1. KCuThSe3 (Cmcm): r2SCAN+rVV10 unit cell volume (24 atoms) 650.2 Å³, volume per atom 27.09 Å³
2. Y4Sc2Zn3C3 (C2/c): DFT (r2SCAN) unit cell volume (Z = 4) 927.4 Å³